First-principles data

According to r2SCAN+rVV10, the (110) surface of barium bromosilicate in C2/c (top layer half a plane of Br, then Br and Ba) has a γ_surf of 0.38 J/m^2.